a learned potential, harmonic, at constant volume, on a structure that the potential relaxed and DFT didn't gives O21 Sc16 (P-1) a harmonic heat capacity at 298 K by a learned potential of 699 J/(mol K).
a learned potential, harmonic, at constant volume, on a structure that the potential relaxed and DFT didn't predicts that B4 Er1 Pd1 (I4/mmm) has a harmonic heat capacity at 298 K by a learned potential of 101.4 J/(mol K).
a learned potential, harmonic, at constant volume, on a structure that the potential relaxed and DFT didn't predicts that Cu3 Sc1 Se3 (R-3) has a harmonic heat capacity at 298 K by a learned potential of 166.6 J/(mol K).
a learned potential, harmonic, at constant volume, on a structure that the potential relaxed and DFT didn't predicts that In1 Mg2 Sc3 (P-3m1) (element: Mg) has a harmonic heat capacity at 298 K by a learned potential of 139.8 J/(mol K).